First-principles data

r²SCAN+U predicts that Rb$_3$Zn$_2$NiF$_9$ [P-3m1] has a volume of the unit cell (15 atoms) of 206.1 Å³.